Simulation summary

r²SCAN+D4 run on ZnGeCl4 in P21/c, monoclinic finished: volume of the unit cell (Z = 4) = 631.0 Å³
MACE-MPA-0 (machine-learned potential) run on zinc-blende gallium mononitride finished: cell volume V (8 atoms) = 93.44 Å³
DFT-r2SCAN run on face-centered cubic gold finished: unit cell volume (4 atoms) = 70.20 Å³
DFT-r2SCAN run on LaAuCu2 in Cmcm finished: volume of the unit cell = 308.4 Å³, number of formula units Z = 4
DFT-PBE run on TiHfSi2C4 in P3m1, trigonal finished: unit-cell volume (8 atoms) = 100.2 Å³
DFT-PBEsol run on SnGeTe2 in P4/mmm, tetragonal finished: unit-cell volume = 114.2 Å³, number of atoms in the cell = 4
r²SCAN+U+rVV10 run on FeNbO4 (ferric niobate) in C2/m, monoclinic finished: conventional cell volume (24 atoms) = 305.3 Å³
DFT-HSE06 run on BaNaBO3 in C2/m, monoclinic finished: volume of the unit cell (24 atoms) = 325.7 Å³
DFT-PBEsol run on hafnium vanadium oxide (HfVO4) in P-421m, tetragonal finished: cell volume = 133.6 Å³, number of formula units Z = 2
r²SCAN+D4 run on (NO2)BrF6 (nitronium hexafluorobromate) in P2/m, monoclinic finished: unit cell volume = 130.2 Å³, number of atoms in the cell = 10, volume per atom = 13.02 Å³
PET-OMat-S (machine-learned potential) run on tin silicide (Sn3Si5) in Cmm2, orthorhombic finished: unit-cell volume = 410.6 Å³, number of formula units Z = 2
DFT-r2SCAN run on Ca-Au-Bi compound CaAu10Bi in Pmmm, orthorhombic finished: unit-cell volume (12 atoms) = 248.8 Å³
PET-OMAD-S (machine-learned potential) run on Zr-Nb compound ZrNb4 in R-3m, rhombohedral finished: cell volume (hexagonal axes, 15 atoms) = 273.6 Å³, volume per atom = 18.24 Å³
HISS run on lanthanum nickel copper carbide (La2NiCuC) in P4/mmm, tetragonal finished: cell volume V (Z = 1) = 103.2 Å³
DFT-PBEsol run on CsCl-type MoTa finished: unit cell volume (2 atoms) = 32.67 Å³
DFT-HSE06 run on Fe-Pd-Au compound FePd3Au in Cmcm, orthorhombic finished: unit cell volume (Z = 4) = 303.1 Å³, volume per atom = 15.15 Å³
EAM (force field) run on Ta-W compound TaW5 in C2/m, monoclinic finished: unit-cell volume = 193.6 Å³, number of formula units Z = 2
r²SCAN+D3(BJ)-ATM run on CsIrS2 in P-3m1 finished: unit-cell volume (4 atoms) = 90.13 Å³
r²SCAN+rVV10 run on Pt3P4 in P1 finished: volume of the conventional unit cell = 880.9 Å³, number of formula units Z = 8, volume per atom = 15.73 Å³
DFT-r2SCAN run on La-Ru compound La3Ru7 in Pnma, orthorhombic finished: unit cell volume (Z = 8) = 1509 Å³
N12 run on Be-Cu compound Be2Cu in Fd-3m, cubic finished: unit cell volume = 214.3 Å³, number of atoms in the cell = 24
DFT-r2SCAN run on potassium zinc iodide (KZn2I5) in C2, monoclinic finished: unit cell volume = 695.4 Å³, number of atoms in the cell = 16, volume per atom = 43.46 Å³
DFT-r2SCAN run on Ti6TaSiC4 in P-6m2 finished: volume of the unit cell (12 atoms) = 149.8 Å³
DFT-r2SCAN run on ZnAl2SnAs4 in Pmn21 finished: volume of the conventional unit cell = 384.3 Å³, number of formula units Z = 2, volume per atom = 24.02 Å³